DFT results

Crystal; Symmetry; Theory; Remark; Result
BaCoFe6O11; R-3m; r²SCAN+U; -; net magnetic moment 7.00 μB/formula unit
Cl6K2NaU; Fm-3m; DFT-r2SCAN; another spin order may be lower; total spin moment per formula unit 3.0 μB
SbSe2; Cmc21; r²SCAN+rVV10; -; total magnetic moment 0.00 μB per formula unit
Pt2TiZn; I4/mmm; DFT-r2SCAN; -; total spin moment 0.00 μB per formula unit